First-principles data

BaHgTe2 in I4/mcm, tetragonal by QSGW with the vertex → Eg (QSGW with vertex corrections) 1.33 eV, lowest direct QP bandgap (QSGW incl. vertex correction) 1.61 eV